Calculated properties

Task: estimate the AMSET without the carriers' screening of phonons (r²SCAN's bands fitted to HSE06's, with spin-orbit coupling) result for In<sub>4</sub>Te<sub>2</sub>S in Pnnm (temperature: 300, bands: hse06, carriers: electrons, doping: 19).
Answer: AMSET-predicted Seebeck coefficient α at 300 K for 10¹⁹ cm⁻³ electron doping -218 μV K⁻¹, maximum n-type power factor at 300 K (AMSET) 9.9 μW/(cm K²), maximum n-type power factor along the best axis at 300 K (AMSET) 14.2 μW/(cm K²), AMSET n-type PF_best/PF_worst at 300 K and the optimal doping for the best axis 2.9 and peak n-type ZT at 300 K with an assumed lattice thermal conductivity 0.23